Within r²SCAN, rhombohedral AgAl6 in #166 is found to have an elastic constant (C11) of 148 GPa, an elastic constant (C12) of 65.3 GPa, an elastic constant (C13) of 70.8 GPa, an elastic constant (C33) of 159 GPa, an elastic constant (C44) of 44.0 GPa and an elastic constant (C14) of 9.2 GPa.
Within r²SCAN, orthorhombic Y2Ir2Al in #71 is found to have an elastic constant (C44) of 21.0 GPa, an elastic constant (C55) of 36.4 GPa and an elastic constant (C66) of 62.5 GPa.
monoclinic CH3NH3AsO2·H2O in #4 was studied in r2SCAN+rVV10 and r2SCAN, where its elastic constant (C46) equals -2.4 GPa.
monoclinic C10H15Br2Cl3O in #4 was studied in r2SCAN+rVV10, where its elastic constant (C44) equals 5.2 GPa, its elastic constant (C55) equals 4.8 GPa, its elastic constant (C66) equals 4.2 GPa, its elastic constant (C15) equals 0.8 GPa, its elastic constant (C25) equals 0.5 GPa and its elastic constant (C35) equals 3.0 GPa.
Within r2SCAN+rVV10 and r2SCAN, monoclinic Ag2CdGeTe2Se2 in #5 is found to have an elastic constant (C11) of 51.9 GPa, an elastic constant (C12) of 35.0 GPa, an elastic constant (C13) of 32.1 GPa, an elastic constant (C22) of 54.7 GPa, an elastic constant (C23) of 41.6 GPa and an elastic constant (C33) of 67.0 GPa.
Na5NbO5 in C2/c was studied in r²SCAN, where its elastic constant (C44) equals 36.4 GPa, its elastic constant (C55) equals 42.1 GPa, its elastic constant (C66) equals 32.7 GPa, its elastic constant (C15) equals 0.6 GPa, its elastic constant (C25) equals -11.0 GPa and its elastic constant (C35) equals -1.6 GPa.
monoclinic V5Mo2 in #12 was studied in r²SCAN, where its elastic constant (C46) equals -24.7 GPa.
Within r2SCAN+rVV10, monoclinic C4H12ORe in #15 is found to have an elastic constant (C46) of -0.3 GPa.
Within r2SCAN+rVV10, monoclinic CrNbSe4 in #10 is found to have an elastic constant (C46) of -0.1 GPa.
Cu2GaAlS4 in I-42m was studied in r²SCAN, where its elastic constant (C11) equals 121 GPa, its elastic constant (C12) equals 76.9 GPa, its elastic constant (C13) equals 71.1 GPa, its elastic constant (C33) equals 118 GPa, its elastic constant (C44) equals 51.4 GPa and its elastic constant (C66) equals 55.8 GPa.
orthorhombic BaLaAsO in #26 was studied in r2SCAN+rVV10 (remark: elastically unstable), where its elastic constant (C11) equals 77.0 GPa, its elastic constant (C12) equals 39.5 GPa, its elastic constant (C13) equals 24.6 GPa, its elastic constant (C22) equals 65.5 GPa, its elastic constant (C23) equals 29.7 GPa and its elastic constant (C33) equals 96.1 GPa.
Sr2YSbO6 in P21/c was studied in r²SCAN, where its elastic constant (C11) equals 239 GPa, its elastic constant (C12) equals 113 GPa, its elastic constant (C13) equals 89.3 GPa, its elastic constant (C22) equals 238 GPa, its elastic constant (C23) equals 79.3 GPa and its elastic constant (C33) equals 266 GPa.
Within r2SCAN+rVV10, Cd3Tl2Sb3 in C2/m is found to have an elastic constant (C11) of 61.8 GPa, an elastic constant (C12) of 32.1 GPa, an elastic constant (C13) of 30.9 GPa, an elastic constant (C22) of 67.5 GPa, an elastic constant (C23) of 36.5 GPa and an elastic constant (C33) of 60.9 GPa.
tetragonal ZrPtAl5 in #123 was studied in r²SCAN, where its elastic constant (C11) equals 239 GPa, its elastic constant (C12) equals 44.5 GPa, its elastic constant (C13) equals 80.0 GPa, its elastic constant (C33) equals 219 GPa, its elastic constant (C44) equals 62.3 GPa and its elastic constant (C66) equals 58.0 GPa.
monoclinic C10H14N2NiO6 in #4 was studied in r2SCAN+rVV10, where its elastic constant (C46) equals -0.9 GPa.
rhombohedral BaCu in #166 was studied in r2SCAN+rVV10, where its elastic constant (C11) equals 42.5 GPa, its elastic constant (C12) equals 14.0 GPa, its elastic constant (C13) equals 8.3 GPa, its elastic constant (C33) equals 26.9 GPa, its elastic constant (C44) equals 3.7 GPa and its elastic constant (C14) equals 1.7 GPa.